Calculations on ZrTaZn6 in P4/mmm with DFT (r2SCAN) yield a reflectance (450 nm) of 42 %, a reflectance (550 nm) of 39 %, a reflectance (633 nm) of 45 % and a reflectance (650 nm) of 46 %.
Calculations on P63/mmc Cd(10-10) on P63/mmc BaNiO3(10-10) with r2SCAN+rVV10 with HSE06 band edges (remark: this method failed a lab check: a barrier's change between two metals on one substrate) yield an electron barrier of 0.485 eV and a hole barrier of 2.71 eV.